When LaAlO₃ (C2/c, monoclinic) is calculated with DFT (r2SCAN), the computed Eg is 5.2 eV. Measurements on LaAlO3 (perovskite) find a band gap of 5.6 eV (d-state bandgap).

When SrZn₂O₃ (Immm, orthorhombic) is calculated with r2SCAN, of the electrons alone, at long wavelengths, the refractive index n is 2.036 and the optical anisotropy Δn is 0.041.

When γ-Ge₃N₄ (P = 5 GPa) is calculated with TM, the volume is 10 Å3/atom.

When Y4PtPS2 (P2/m) is calculated with DFT (r2SCAN), the ratio of absorption cross-section to particle volume for a small sphere suspended in water at wavelengths of 400 to 700 nm is 14 μm²/μm³ and the ratio of absorption cross-section to particle volume for a small sphere suspended in water at wavelengths of 700 to 1350 nm is 16 μm²/μm³.

We ran DFT (r2SCAN) on SrGeOS (Pbcm, orthorhombic) (T = 300 K) and found that its median phonon group velocity (heat-carrying modes, κ_max direction) is 2.1 km/s and its median relaxation time of heat-carrying phonons along the highest-κ direction is 12 ps.

When Mg₂Fe₃GeSi₂N₈ (P1, triclinic) is calculated with r2SCAN+DMFT at 600 K with a fixed double counting, the change in resistivity ρ on lowering the assumed scattering rate from Γ to Γ/10 is 37 %, the DMFT power factor in the paramagnetic state at 600 K is 0.1 μW/(cm K²) and the κe(600 K) from paramagnetic DMFT is 0.7 W m-1 K-1.

When a (101̄7)-oriented Nb₂Cr₂C₃ surface (R3̄m, rhombohedral) is calculated with r2SCAN+rVV10, the surface formation energy is 2.0 J/m^2.

We ran DFT (r2SCAN) on Sc₂GaAlN₄ (I4̄, tetragonal) (uniaxial strain ∥ [110]: -1.5%) and found that its computed minimum direct energy gap is 3.267 eV.